| Compound | Space group | Method | Result |
|---|---|---|---|
| La3MgSr3Te8 | #166 | r2SCAN+rVV10 | unit cell volume (hexagonal axes, 45 atoms) 1653 Å³; volume per atom 36.74 Å³ |
| Ge2Si2TaTi | #22 | r2SCAN meta-GGA | unit cell volume (Z = 4) 361.9 Å³; volume per atom 15.08 Å³ |
| NbInGa | Cmcm | BEEF-vdW | volume of the conventional unit cell 226.9 Å³; number of atoms in the cell 12 |
| C8Ga24GeN24Si7 | #8 | r2SCANh | unit cell volume 1409 Å³; number of atoms in the cell 128 |